Task: estimate the rVV10 result for C6H4INO [P21, #4].
Answer: volume of the unit cell 323.6 Å³ and number of formula units Z 2

Q: What does r²SCAN+U give for Er5Mo2O12 [C2, #5]?
A: The unit-cell volume is 486.8 Å³ and the number of atoms in the cell is 38.

Q: What does GGA-PBEsol give for Y3Lu3Ru4Ni2 [I4/mmm]?
A: The volume of the conventional unit cell is 435.7 Å³ and the number of formula units Z is 2.

Q: What does GGA-PBEsol give for LaPdCdCu [F-43m]?
A: The cell volume V (16 atoms) is 322.0 Å³ and the volume per atom is 20.12 Å³.

Q: What does HSE06+D3 give for W2S3Te [P2/m, #10]?
A: The conventional cell volume is 235.9 Å³ and the number of formula units Z is 2.

Q: What does SevenNet-0 (machine-learned potential) give for YV2Ga2 [I4/mmm, #139]?
A: The volume of the conventional unit cell is 178.1 Å³ and the number of atoms in the cell is 10.

Q: What does HSE06+D3(BJ) give for Lu3BiO4Br4 [I4mm, #107]?
A: The unit cell volume (Z = 2) is 457.7 Å³.

Task: estimate the r²SCAN result for Ag8Nb(BC4N4)7(CN)4 [R3].
Answer: unit cell volume (hexagonal axes) 4548 Å³, number of atoms in the cell 240 and volume per atom 18.95 Å³

Q: What does HISS give for Ta3Ni2 [I4/mmm, #139]?
A: The volume of the unit cell (10 atoms) is 150.1 Å³ and the volume per atom is 15.01 Å³.

Q: What does HSE give for NbWRu6Si4 [I4/mmm, #139]?
A: The unit cell volume is 313.8 Å³, the number of formula units Z is 2 and the volume per atom is 13.07 Å³.

Q: What does SevenNet-l3i5 (machine-learned potential) give for Al4GeO4 [Cmc21, #36]?
A: The volume of the conventional unit cell is 579.0 Å³, the number of atoms in the cell is 36 and the volume per atom is 16.08 Å³.

Q: What does GGA-PBEsol give for ordered Ba2SiN2BrI0.5Cl0.5 [P1, #1]?
A: The volume of the unit cell (14 atoms) is 378.4 Å³ and the volume per atom is 27.03 Å³.

Q: What does GGA-PBEsol give for fluorite hafnium oxide?
A: The volume of the conventional unit cell is 126.7 Å³ and the number of formula units Z is 4.

Q: What does r²SCAN give for Sc7V8MoO32 [C2]?
A: The volume of the conventional unit cell (96 atoms) is 1000 Å³.

Task: estimate the HSE result for BaRu2O6 [P-31m, #162].
Answer: cell volume V (Z = 1) 133.4 Å³

Task: estimate the MS-PBEl result for In4N3Sb [Pmm2, #25].
Answer: cell volume V 155.2 Å³ and number of atoms in the cell 8

Q: What does GFN1-xTB (tight binding) give for W2MoReS8 [Pmm2, #25] (remark: doubtful: it relaxed to a cell whose proportions differ from the given one's by over 8%)?
A: The unit cell volume is 207.0 Å³, the number of atoms in the cell is 12 and the volume per atom is 17.25 Å³.

Q: What does SevenNet-0 (machine-learned potential) give for Pb2HfZrO6 [P4/mmm, #123]?
A: The unit cell volume is 146.3 Å³ and the number of formula units Z is 1.

Task: estimate the MACE-MPA-0 (machine-learned potential) result for TaCoSi [Cmcm, #63].
Answer: unit cell volume 159.6 Å³ and number of formula units Z 4

Q: What does PET-MAD-S 1.6+D3(BJ) (machine-learned potential) give for CsSb2S4 [P-1] (remark: doubtful: it relaxed to a cell whose proportions differ from the given one's by over 8%)?
A: The cell volume V is 396.0 Å³, the number of formula units Z is 2 and the volume per atom is 28.29 Å³.

Task: estimate the LDA result for Ni2SnTe2 [P63/mmc].
Answer: cell volume 198.8 Å³ and number of atoms in the cell 10

Task: estimate the GGA-PBEsol result for Mn (manganese) [Cmcm, #63].
Answer: conventional cell volume 165.8 Å³ and number of atoms in the cell 16

Q: What does r²SCAN+rVV10 give for BiSnGeO5 [P21, #4]?
A: The volume of the conventional unit cell is 467.5 Å³, the number of atoms in the cell is 32 and the volume per atom is 14.61 Å³.

Q: What does HSE06+D3 give for LaCu3SeS2 [Pnma, #62]?
A: The unit cell volume is 486.4 Å³ and the number of atoms in the cell is 28.

Task: estimate the r²SCAN result for Nb4C3P [R-3m].
Answer: cell volume V (hexagonal axes) 300.0 Å³, number of formula units Z 3 and volume per atom 12.50 Å³

Q: What does r²SCAN give for ordered Sr0.5Ca0.5AuGe [P-3m1, #164]?
A: The volume of the unit cell is 142.6 Å³ and the number of atoms in the cell is 6.

Task: estimate the r²SCAN+U+rVV10 result for Cs2TlCrBr6 [Fm-3m, #225].
Answer: unit-cell volume 1397 Å³ and number of atoms in the cell 40

Q: What does r²SCAN give for Ba2Hf7O16 [R-3]?
A: The unit cell volume (hexagonal axes, Z = 3) is 966.8 Å³.

Task: estimate the PBE+U result for titanite-type MnSi2O5.
Answer: unit cell volume (Z = 4) 322.6 Å³

Task: estimate the r²SCAN result for InAl2P3 [P3m1].
Answer: conventional cell volume 132.8 Å³ and number of atoms in the cell 6

Task: estimate the OFR2 result for NaLiCuF6 [P-31c, #163].
Answer: unit cell volume 209.5 Å³ and number of atoms in the cell 18

Task: estimate the r²SCAN+rVV10 result for YSb3Se6 [P21/m].
Answer: conventional cell volume (Z = 2) 571.2 Å³